Computed values

compound  symmetry  theory  remark  magnetic moment [μB per formula unit]
Gd2VO5  C2/c  r²SCAN+U  -  0.00
NaLaSe2  I4_1/amd  r²SCAN+rVV10  -  0.00
hexagonal Sb2Te  P-3m1  DFT-PBE  -  0.00
Sr2P2Se6  P2_1/c  DFT (r2SCAN)  -  0.00
Li2Ni3F12  R-3  r²SCAN+U  the magnetic order is undecided  2.00
Cs3Y4Cu6O4I13  Pmma  DFT-PBEsol  -  0.00
Y2PdSi3  P6/mmm  DFT (r2SCAN)  -  0.00
AgHg2AlSe4  I-42m  r²SCAN+rVV10  -  0.00
HfNbC2  R-3m  DFT (r2SCAN)  -  0.00
Fe2CoNi  P4/mmm  DFT-PBEsol  -  7.72
HfMoRu  Cmmm  DFT (r2SCAN)  -  0.00
Ba3SeS2  P-3m1  DFT (r2SCAN)  -  0.00
YAP (YAlO3)  -  DFT (r2SCAN)  -  0.00
TaSe5  Cmcm  r²SCAN+rVV10  -  0.00
Nb7Mn3Si8  Cmmm  DFT-PBE  another spin order may be lower  2.39
Sm2Mn3Sb4S12  C2/m  rVV10  in its own antiferromagnetic order; 4f moments left out  0.00
CaMnOS  Cmc21  HISS  not the ground state  5.0
CsCuI2Cl6  P-1  r²SCAN+rVV10  -  0.01
ThTi2N4  Pbcn  DFT (r2SCAN)  -  0.00
A15 W3Si  -  DFT (r2SCAN)  -  0.00
TiWO4  P2/m  r²SCAN+U  -  0.00
SrCdSi2P4  I-4  DFT (r2SCAN)  -  0.00
CrBr2  P-1  hybrid DFT (HSE06)  -  0.00
Sb2AsSe2  C2/m  r²SCAN+D4  -  0.00
NiRhCo8  P4/m  hybrid DFT (HSE06)  doubtful: the cells may be in different spin or electronic states, so their differences needn't come from the stated change; another spin order may be lower  17.89
Mg2Mn3O5  C2/m  PBE+U  -  0.00
Ni3B  Pnma  DFT (r2SCAN)  -  0.00
YTh3N5  Cmcm  DFT-PBEsol  -  0.00
Co3Au2AgPb2  Amm2  DFT (r2SCAN)  another spin order may be lower  5.69
K3PdF5  Pnma  r²SCAN+rVV10  -  0.00
Sc2MnMoO6  R3  r²SCAN+rVV10  another spin order may be lower  7.0
Rb3Ce2US6  C2/m  r²SCAN+rVV10  -  0.00